DFT results

According to DFT-r2SCAN, Y2Rh6Si (Fm-3m) has a conventional cell volume (36 atoms) of 590.8 Å³.

At the DFT (LDA) level, ZnHgAsBr (P3m1, no. 156) shows a unit cell volume (Z = 1) of 104.3 Å³.

According to DFT-r2SCAN, BaCaYRu4Si4 (Cmmm, no. 65) has a conventional cell volume (44 atoms) of 925.3 Å³ and a volume per atom of 21.03 Å³.

At the PBE+U level, Mn3ZnFe8O16 (R3m, no. 160) shows a conventional cell volume (hexagonal axes) of 955.9 Å³, a number of formula units Z of 3 and a volume per atom of 11.38 Å³.

According to PET-OMat-S (machine-learned potential), MnIr2Al3 (P4/mmm, no. 123) has a unit cell volume of 80.21 Å³ and a number of formula units Z of 1.

According to DFT-r2SCAN, MgCrRhS4 (Imma, no. 74) has a cell volume of 521.1 Å³ and a number of formula units Z of 4.

According to GFN1-xTB (tight binding), SiGe9 (Cm, no. 8) has a conventional cell volume of 482.4 Å³ and a number of atoms in the cell of 20.

According to PET-MAD-S 1.6 (machine-learned potential), Ga5AlN2Sb4 (P3m1) has a unit cell volume of 274.1 Å³ and a number of atoms in the cell of 12.

According to DFT-PBEsol, SrPt4Sb6 (C2/c, no. 15) has a cell volume (44 atoms) of 1060 Å³.

According to MACE-MPA-0 (machine-learned potential), MoW2Ni3P3 (Amm2) has a volume of the conventional unit cell of 218.4 Å³ and a number of atoms in the cell of 18.

At the DFT-HSE06 level, Sr2Ca2Bi2S (I4/mmm, no. 139) shows a volume of the unit cell (14 atoms) of 476.2 Å³ and a volume per atom of 34.01 Å³.

At the r²SCAN+U level, Sr3TiMo2O9 (C2) shows a cell volume (Z = 2) of 378.3 Å³.

According to DFT-PBEsol, PbSn4Se5 (I4/mmm, no. 139) has a unit cell volume (Z = 2) of 532.3 Å³.

According to PET-OMAD-S (machine-learned potential), RbLiCdS2 (C2/m, no. 12) has a unit cell volume of 505.0 Å³ and a number of atoms in the cell of 20.

At the DFT-HSE06 level, tetragonal perovskite BaTiO3 shows a unit-cell volume of 64.50 Å³ and a number of formula units Z of 1.

At the DFT-r2SCAN level, W2ReSi6 (C222, no. 21) shows a unit cell volume (18 atoms) of 239.0 Å³.

According to DFT-r2SCAN, CaTi(BO3)2 (R-3, no. 148) has a cell volume (hexagonal axes, Z = 3) of 313.5 Å³.

At the DFT-r2SCAN level, PdPt8Sn7S8 (P1, no. 1) shows a unit cell volume (Z = 1) of 462.7 Å³.

According to PBEsol0, Mg2Pb3S5 (R-3m, no. 166) has a volume of the conventional unit cell (hexagonal axes, 30 atoms) of 666.7 Å³ and a volume per atom of 22.22 Å³.

At the DFT-r2SCAN level, AgSi2P3 (Cmc21, no. 36) shows a unit cell volume of 470.2 Å³ and a number of formula units Z of 4.

At the DFT-r2SCAN level, Zr3NbPd2 (P4/mmm) shows a cell volume (Z = 1) of 114.6 Å³.

At the DFT-r2SCAN level, SrZn2Sb2 (Pnma, no. 62) shows a unit cell volume (20 atoms) of 530.0 Å³.

At the DFT-r2SCAN level, InN (F-43m) shows a unit cell volume (8 atoms) of 124.9 Å³.

According to DFT-PBEsol, AlSb (Immm) has a unit-cell volume (4 atoms) of 89.50 Å³.

According to DFT-PBEsol, GdSCl (P4/nmm, no. 129) has a volume of the unit cell (6 atoms) of 123.9 Å³.

At the DFT-PBEsol level, Ag2ZnSiO4 (I-42m, no. 121) shows a volume of the unit cell of 202.4 Å³ and a number of atoms in the cell of 16.

At the DFT-r2SCAN level, TmBi2O4Br (P4/mmm, no. 123) shows a unit cell volume of 136.7 Å³ and a number of formula units Z of 1.

At the DFT-r2SCAN level, RuAs2O6 (P42/mnm) shows a unit-cell volume of 185.6 Å³ and a number of formula units Z of 2.

According to DFT-PBEsol, Cs2AgSbI6 (P4/mmm, no. 123) has a cell volume V (10 atoms) of 417.6 Å³.

At the DFT-r2SCAN level, RhNb31N32 (Pm-3m) shows a volume of the unit cell of 686.1 Å³, a number of atoms in the cell of 64 and a volume per atom of 10.72 Å³.

At the r²SCAN+rVV10 level, Fr2PbTe2 (Ibam, no. 72) shows a conventional cell volume of 1028 Å³ and a number of atoms in the cell of 20.

According to DFT-r2SCAN, SrCaZn (P4/nmm, no. 129) has a unit cell volume of 202.1 Å³ and a number of atoms in the cell of 6.